First-principles data

Formula	Space group	System	Method	Remark	Result	observed
delafossite NdCuO2	-	-	DFT-r2SCAN	4f levels left out	E above hull 38 meV/atom; ρ 5.78 g/cm3	-
LaRh2Sn	Pmmn	-	DFT-r2SCAN	-	total DOS at the Fermi energy calculated with SOC 0.51 per eV per atom	-
ZnxMg1−xTiO3 (x = 0.125)	R-3, rhombohedral	statistically disordered mixed crystal	DFT-HSE06	-	theoretical E_gap with SO coupling 5.15 eV	-
forsterite (magnesium orthosilicate)	-	-	r²SCAN+rVV10	-	bulk elastic modulus 135 GPa	bulk modulus 128.6 GPa (α, olivine, ultrasonic)
AgCuTl2S4	I-42m, tetragonal	+3.6% biaxial strain in the (001) plane	DFT-r2SCAN	-	lowest optical-branch frequency at the BZ center (negative for an imaginary mode) 43.78 cm-1	-
CuAuHgSiSe4	I-4, tetragonal	-	DFT-PBEsol	-	ΘD (elastic) 190.5 K	-
LiTi3Cl8	Cm, monoclinic	-	r²SCAN+U+rVV10	-	magnetization M 0.00 μB per atom	-
ScIrPtSn	F-43m, cubic	-	DFT-r2SCAN	-	Re εr at 633 nm wavelength 1.4; imaginary relative permittivity (2nk) at 633 nm 11	-